DFT results

## tetragonal SrFe2C2 (space group I4/mmm)
r²SCAN results
resistivity times mean free path along worst axis: 115 ×10⁻¹⁶ Ω m²

## monoclinic V6Ru5Rh (space group C2/m)
r²SCAN results
resistivity times mean free path along worst axis: 43.6 ×10⁻¹⁶ Ω m²

## monoclinic Sr3Ir4Zn2 (space group C2/m)
r²SCAN results
resistivity times mean free path along worst axis: 60.9 ×10⁻¹⁶ Ω m²
spin polarisation of current: 31 %

## YHf2N3 (space group P-3m1)
r²SCAN results
resistivity times mean free path along worst axis: 10.7 ×10⁻¹⁶ Ω m²

## orthorhombic Sr3WN3 (space group Cmcm)
r²SCAN results
resistivity times mean free path along worst axis: 74.2 ×10⁻¹⁶ Ω m²
spin polarisation of current: 10 %

## rhombohedral BaSrCa2In4 (space group R-3m)
r²SCAN results
resistivity times mean free path along worst axis: 20.1 ×10⁻¹⁶ Ω m²

## tetragonal Mg3Pt2Ag (space group P4/mmm)
r²SCAN results
resistivity times mean free path along worst axis: 13.5 ×10⁻¹⁶ Ω m²

## Mg4Pd3Zn (space group P4/mmm)
r²SCAN results
resistivity times mean free path along worst axis: 15.1 ×10⁻¹⁶ Ω m²

## monoclinic BaPtAuBiSb (space group P21/m)
r2SCAN+rVV10 results
resistivity times mean free path along worst axis: 36.2 ×10⁻¹⁶ Ω m²

## monoclinic Y6Pt2C (space group P21/c)
r²SCAN results
resistivity times mean free path along worst axis: 38.3 ×10⁻¹⁶ Ω m²

## monoclinic Cu2InTeS2 (space group Cc)
r²SCAN results
resistivity times mean free path along worst axis: 40.3 ×10⁻¹⁶ Ω m²

## monoclinic Zr2Sn3 (space group C2/m)
r²SCAN results
resistivity times mean free path along worst axis: 40.7 ×10⁻¹⁶ Ω m²

## tetragonal Mg4Au5Al (space group P4/mmm)
r²SCAN results
resistivity times mean free path along worst axis: 12.5 ×10⁻¹⁶ Ω m²

## orthorhombic SrRhAl4 (space group Pmma)
r²SCAN results
resistivity times mean free path along worst axis: 29.9 ×10⁻¹⁶ Ω m²

## TaRh6Ga5 (space group Cmmm)
r²SCAN results
resistivity times mean free path along worst axis: 50.8 ×10⁻¹⁶ Ω m²

## monoclinic Hf3ZrSi4 (space group Pm)
r²SCAN results
resistivity times mean free path along worst axis: 35.6 ×10⁻¹⁶ Ω m²

## Nb3Ir2Se10 (space group P-1)
r2SCAN+rVV10 results
resistivity times mean free path along worst axis: 449 ×10⁻¹⁶ Ω m²

## orthorhombic Mg3Pt3Al (space group Cmmm)
r²SCAN results
resistivity times mean free path along worst axis: 21.7 ×10⁻¹⁶ Ω m²

## tetragonal Ti8CuAg3 (space group P4/mmm)
r²SCAN results
resistivity times mean free path along worst axis: 31.8 ×10⁻¹⁶ Ω m²

## IrPd2Ga8 (space group C2/m)
r²SCAN results
resistivity times mean free path along worst axis: 20.9 ×10⁻¹⁶ Ω m²

## orthorhombic Zr4Co3Zn (space group Pmm2)
r²SCAN results
resistivity times mean free path along worst axis: 39.6 ×10⁻¹⁶ Ω m²

## Sr5Si3 (space group I4/mcm)
r²SCAN results
resistivity times mean free path along worst axis: 508 ×10⁻¹⁶ Ω m²

## VW5Mo2 (space group I4/mmm)
r²SCAN results
resistivity times mean free path along worst axis: 9.19 ×10⁻¹⁶ Ω m²

## orthorhombic MgIrAs (space group Pnma)
r²SCAN results
resistivity times mean free path along worst axis: 34.0 ×10⁻¹⁶ Ω m²